compound, symmetry, functional, volume [Å³ per atom]
orthorhombic InLaBa₂O₅, Pna2₁, DFT-r2SCAN, 18
GaBP2, P-4m2, DFT-PBEsol, 15